At the GGA-PBEsol level, Ta5VRe4 (P4/mmm, #123) shows a ρ(300 K) with SOC for 8 nm × 8 nm wire of 22.1 micro-ohm cm.